First-principles data

Compound & Symmetry & Theory & Result \\
\hline
Rh$_5$Pt$_2$ & I4/mmm, #139 & r2SCAN meta-GGA & energy above hull 14 meV/atom; cohesive energy 5.52 eV/atom; states at Fermi level 1.39 per eV per atom; unenhanced Sommerfeld coefficient 23.03 mJ/(mol K²); density 15.14 g/cm³; formation energy with spin-orbit coupling -0.010 eV/atom \\
Sc$_4$PSe$_2$S & P2/m, #10 & r2SCAN meta-GGA & energy above hull 16 meV/atom; cohesive energy 5.36 eV/atom; states at Fermi level 0.45 per eV per atom; unenhanced Sommerfeld coefficient 8.48 mJ/(mol K²); density 4.31 g/cm³ \\
Fe$_2$Ni$_3$Pt & C2/m, #12 & r2SCAN meta-GGA & energy above hull 64 meV/atom; cohesive energy 4.97 eV/atom; states at Fermi level 0.72 per eV per atom; unenhanced Sommerfeld coefficient 10.14 mJ/(mol K²); density 11.18 g/cm³; formation energy with spin-orbit coupling -0.139 eV/atom \\
Mn$_3$Pd$_7$Cu$_2$ & Fmmm, #69 & r2SCAN meta-GGA & energy above hull 31 meV/atom; cohesive energy 4.19 eV/atom; states at Fermi level 0.35 per eV per atom; unenhanced Sommerfeld coefficient 9.8 mJ/(mol K²); density 9.99 g/cm³ \\
KLi$_4$Pd$_3$F$_{12}$ & Im-3, #204 & r2SCAN meta-GGA & energy above hull 7 meV/atom; cohesive energy 3.82 eV/atom; states at Fermi level 0.59 per eV per atom; unenhanced Sommerfeld coefficient 28.0 mJ/(mol K²); density 4.62 g/cm³ \\
Fe$_2$RhPt$_8$ & C2/m, #12 & r2SCAN meta-GGA & energy above hull 38 meV/atom; cohesive energy 5.67 eV/atom; states at Fermi level 0.87 per eV per atom; unenhanced Sommerfeld coefficient 22.4 mJ/(mol K²); density 18.18 g/cm³; formation energy with spin-orbit coupling -0.180 eV/atom \\
CaLaRhPt & Amm2, #38 & r2SCAN meta-GGA & energy above hull 47 meV/atom; cohesive energy 5.15 eV/atom; states at Fermi level 0.18 per eV per atom; unenhanced Sommerfeld coefficient 1.68 mJ/(mol K²); density 8.51 g/cm³; formation energy with spin-orbit coupling -0.835 eV/atom \\
Ti2NbIn & Cmcm & r2SCAN meta-GGA & energy above hull 0.0 meV/atom; cohesive energy 4.75 eV/atom; states at Fermi level 0.97 per eV per atom; unenhanced Sommerfeld coefficient 9.12 mJ/(mol K²); density 6.96 g/cm³ \\
La$_2$Pd$_4$AuSn$_3$ & P-4m2, #115 & r2SCAN meta-GGA & energy above hull 35 meV/atom; cohesive energy 4.55 eV/atom; states at Fermi level 0.60 per eV per atom; unenhanced Sommerfeld coefficient 14.1 mJ/(mol K²); density 9.32 g/cm³; formation energy with spin-orbit coupling -0.799 eV/atom \\
Rb$_2$CuZn$_3$F$_{12}$ & P2$_1$/m, #11 & r2SCAN meta-GGA & energy above hull 0.0 meV/atom; cohesive energy 3.54 eV/atom; states at Fermi level 0.26 per eV per atom; unenhanced Sommerfeld coefficient 11.0 mJ/(mol K²); density 4.20 g/cm³ \\
LaOsSi3 & I4mm & r2SCAN meta-GGA & energy above hull 3 meV/atom; cohesive energy 5.88 eV/atom; states at Fermi level 0.37 per eV per atom; unenhanced Sommerfeld coefficient 4.35 mJ/(mol K²); density 7.48 g/cm³; formation energy with spin-orbit coupling -0.662 eV/atom \\
Sc$_{11}$Pd$_4$Zn$_9$ & Cmmm, #65 & r2SCAN meta-GGA & energy above hull 19 meV/atom; cohesive energy 3.64 eV/atom; states at Fermi level 0.64 per eV per atom; unenhanced Sommerfeld coefficient 36.2 mJ/(mol K²); density 5.72 g/cm³ \\
Sc$_3$TiCu$_4$ & P4/mmm, #123 & r2SCAN meta-GGA & energy above hull 29 meV/atom; cohesive energy 4.25 eV/atom; states at Fermi level 0.61 per eV per atom; unenhanced Sommerfeld coefficient 11.60 mJ/(mol K²); density 5.57 g/cm³ \\
Au14SnAs & Amm2 & r2SCAN meta-GGA & energy above hull 84 meV/atom; cohesive energy 3.32 eV/atom; states at Fermi level 0.27 per eV per atom; unenhanced Sommerfeld coefficient 10.2 mJ/(mol K²); density 17.03 g/cm³; formation energy with spin-orbit coupling 0.068 eV/atom \\
LiAcCu$_2$Sb$_2$ & P-3m1, #164 & r2SCAN meta-GGA & energy above hull 31 meV/atom; cohesive energy 3.67 eV/atom; states at Fermi level 0.07 per eV per atom; unenhanced Sommerfeld coefficient 1.02 mJ/(mol K²); density 7.59 g/cm³; formation energy with spin-orbit coupling -0.667 eV/atom \\
CuTi4N3 & P63/mmc & r2SCAN meta-GGA & energy above hull 78 meV/atom; cohesive energy 6.10 eV/atom; states at Fermi level 0.40 per eV per atom; unenhanced Sommerfeld coefficient 7.44 mJ/(mol K²); density 5.63 g/cm³ \\
BiScS$_2$ & C2/c, #15 & r2SCAN+rVV10 & energy above hull 42 meV/atom; cohesive energy 4.66 eV/atom; states at Fermi level 0.13 per eV per atom; unenhanced Sommerfeld coefficient 1.16 mJ/(mol K²); density 5.41 g/cm³; formation energy with spin-orbit coupling -1.424 eV/atom \\
Hf$_2$Pd$_3$Au & P4mm, #99 & r2SCAN meta-GGA & energy above hull 0.0 meV/atom; cohesive energy 5.57 eV/atom; states at Fermi level 0.29 per eV per atom; unenhanced Sommerfeld coefficient 4.08 mJ/(mol K²); density 14.07 g/cm³; formation energy with spin-orbit coupling -0.834 eV/atom \\
YPt$_7$Bi$_2$P$_2$ & I4/mmm, #139 & r2SCAN meta-GGA & energy above hull 0.0 meV/atom; cohesive energy 5.30 eV/atom; states at Fermi level 0.30 per eV per atom; unenhanced Sommerfeld coefficient 8.4 mJ/(mol K²); density 13.68 g/cm³; formation energy with spin-orbit coupling -0.641 eV/atom \\
Cu4SnGe & Cmcm & r2SCAN meta-GGA & energy above hull 34 meV/atom; cohesive energy 3.75 eV/atom; states at Fermi level 0.33 per eV per atom; unenhanced Sommerfeld coefficient 4.62 mJ/(mol K²); density 8.57 g/cm³; formation energy with spin-orbit coupling 0.035 eV/atom \\
Pd$_7$Ge$_2$Sb & I4/mmm, #139 & r2SCAN meta-GGA & energy above hull 35 meV/atom; cohesive energy 4.35 eV/atom; states at Fermi level 0.37 per eV per atom; unenhanced Sommerfeld coefficient 8.6 mJ/(mol K²); density 10.31 g/cm³; formation energy with spin-orbit coupling -0.444 eV/atom \\
Dy$_2$CoGa$_8$ & P4/mmm, #123 & r2SCAN meta-GGA & energy above hull 14 meV/atom; states at Fermi level 0.32 per eV per atom; unenhanced Sommerfeld coefficient 8.4 mJ/(mol K²); density 8.09 g/cm³ \\
TaAl$_7$ & Fm-3m, #225 & r2SCAN meta-GGA & energy above hull 124 meV/atom; cohesive energy 4.20 eV/atom; states at Fermi level 0.52 per eV per atom; unenhanced Sommerfeld coefficient 9.84 mJ/(mol K²); density 4.80 g/cm³; formation energy with spin-orbit coupling -0.059 eV/atom \\
CeVAsO & P4/nmm, #129 & r2SCAN meta-GGA & energy above hull 0.0 meV/atom; cohesive energy 5.69 eV/atom; states at Fermi level 0.56 per eV per atom; unenhanced Sommerfeld coefficient 5.28 mJ/(mol K²); density 6.84 g/cm³ \\